IrRh5W2 (Amm2, no. 38) by HSE12s => unit cell volume 220.2 Å³, number of atoms in the cell 16
Mg2Co3 (C2/m) by r2SCAN => unit cell volume (50 atoms) 691.0 Å³, volume per atom 13.82 Å³